{"compound": "Au8 Ca1 Ga2", "space_group": "C2/m", "method": "r2SCAN meta-GGA", "Ca 3d partial density of states at the Fermi level per eV per Ca atom": 0.20, "Au 5d partial density of states at the Fermi level per eV per Au atom": 0.071, "Ga 4s partial density of states at the Fermi level per eV per Ga atom": 0.12, "Ga 4p partial density of states at the Fermi level per eV per Ga atom": 0.32}
{"compound": "Ca3 Ga2 Si1", "space_group": "Pnma", "method": "r2SCAN meta-GGA", "Ca 3d partial density of states at the Fermi level per eV per Ca atom": 0.54, "Ga 4s partial density of states at the Fermi level per eV per Ga atom": 0.032, "Ga 4p partial density of states at the Fermi level per eV per Ga atom": 0.62, "Si 3p partial density of states at the Fermi level per eV per Si atom": 0.35}
{"compound": "Cu2 Mg1", "space_group": "P6₃/mmc", "method": "r2SCAN meta-GGA", "Cu 3d partial density of states at the Fermi level per eV per Cu atom": 0.089}
{"compound": "Al1 Ga4 Mg2", "space_group": "I4/mmm", "method": "r2SCAN meta-GGA", "Ga 4s partial density of states at the Fermi level per eV per Ga atom": 0.042, "Ga 4p partial density of states at the Fermi level per eV per Ga atom": 0.26, "Al 3p partial density of states at the Fermi level per eV per Al atom": 0.26}
{"compound": "Fe1 Ni7", "space_group": "Fm3̄m", "method": "r2SCAN meta-GGA", "Fe 3d partial density of states at the Fermi level per eV per Fe atom": 0.33, "Ni 3d partial density of states at the Fermi level per eV per Ni atom": 0.82}
{"compound": "Cs2RbAg2F7", "space_group": "I4/mmm", "method": "r2SCAN meta-GGA", "Ag 4d partial density of states at the Fermi level per eV per Ag atom": 0.71, "F 2p partial density of states at the Fermi level per eV per F atom": 0.15}
{"compound": "FePd9Al2", "space_group": "P4/mmm", "method": "r2SCAN meta-GGA", "Fe 3d partial density of states at the Fermi level per eV per Fe atom": 0.46, "Pd 4d partial density of states at the Fermi level per eV per Pd atom": 0.68, "Al 3p partial density of states at the Fermi level per eV per Al atom": 0.13}
{"compound": "Hf2BiP", "space_group": "P63/mmc", "method": "r2SCAN meta-GGA", "Hf 5d partial density of states at the Fermi level per eV per Hf atom": 0.40, "Bi 6s partial density of states at the Fermi level per eV per Bi atom": 0.007, "Bi 6p partial density of states at the Fermi level per eV per Bi atom": 0.048, "P 3p partial density of states at the Fermi level per eV per P atom": 0.019}
{"compound": "Nb5 P6 Ti5", "space_group": "Amm2", "method": "r2SCAN meta-GGA", "Ti 3d partial density of states at the Fermi level per eV per Ti atom": 0.71, "Nb 4d partial density of states at the Fermi level per eV per Nb atom": 0.93, "P 3p partial density of states at the Fermi level per eV per P atom": 0.076}
{"compound": "Ag3 Br2 Cl6 Mo1", "space_group": "C2/m", "method": "r²SCAN+U+rVV10", "Ag 4d partial density of states at the Fermi level per eV per Ag atom": 0.25, "Mo 4d partial density of states at the Fermi level per eV per Mo atom": 0.11, "Br 4p partial density of states at the Fermi level per eV per Br atom": 0.35, "Cl 3p partial density of states at the Fermi level per eV per Cl atom": 0.11}
{"compound": "CaAu8Zn2", "space_group": "C2/m", "method": "r2SCAN meta-GGA", "Ca 3d partial density of states at the Fermi level per eV per Ca atom": 0.24, "Au 5d partial density of states at the Fermi level per eV per Au atom": 0.047, "Zn 3d partial density of states at the Fermi level per eV per Zn atom": 0.004}
{"compound": "Ag3 Cu1 Hf2", "space_group": "P4mm", "method": "r2SCAN meta-GGA", "Hf 5d partial density of states at the Fermi level per eV per Hf atom": 0.65, "Cu 3d partial density of states at the Fermi level per eV per Cu atom": 0.060, "Ag 4d partial density of states at the Fermi level per eV per Ag atom": 0.037}
{"compound": "F10 O1 Sr2 V2", "space_group": "Cmce", "method": "r²SCAN+U", "Sr 4d partial density of states at the Fermi level per eV per Sr atom": 0.021, "V 3d partial density of states at the Fermi level per eV per V atom": 2.59, "O 2p partial density of states at the Fermi level per eV per O atom": 0.001, "F 2p partial density of states at the Fermi level per eV per F atom": 0.10}
{"compound": "CuPtCl5", "space_group": "C2/c", "method": "r²SCAN+U+rVV10", "Cu 3d partial density of states at the Fermi level per eV per Cu atom": 0.44, "Pt 5d partial density of states at the Fermi level per eV per Pt atom": 0.30, "Cl 3p partial density of states at the Fermi level per eV per Cl atom": 0.17}
{"compound": "Ag2 Al10 Sr1", "space_group": "Fmmm", "method": "r2SCAN meta-GGA", "Sr 4d partial density of states at the Fermi level per eV per Sr atom": 0.29, "Ag 4d partial density of states at the Fermi level per eV per Ag atom": 0.060, "Al 3p partial density of states at the Fermi level per eV per Al atom": 0.25}
{"compound": "Bi1 Cs1 N1", "space_group": "C2/m", "method": "r²SCAN+rVV10", "Bi 6s partial density of states at the Fermi level per eV per Bi atom": 0.005, "Bi 6p partial density of states at the Fermi level per eV per Bi atom": 0.17, "N 2p partial density of states at the Fermi level per eV per N atom": 0.67}